Simulation summary

When gruzdevite (Hg3Cu6Sb4S12) is calculated with harmonic phonons in HSE06 (as a correction to r2SCAN's), the vibrational entropy at 298 K (HSE06) is 912 J/(mol K), the isochoric phonon heat capacity at 298 K (harmonic, HSE06 hybrid functional) is 578 J/(mol K), the wavenumber of the softest cell-doubling phonon with the HSE06 hybrid functional (negative when imaginary) is 28 cm-1, the upper-to-lower edge frequency ratio of the lowest phonon band gap (HSE06, 1 if no gap) is 1.46, the maximum HSE06 phonon frequency at Γ (no NAC) is 358 cm-1 and the wavenumber of the largest imaginary mode at the HSE06 level (written as negative, 0 if absent) is 0 cm-1.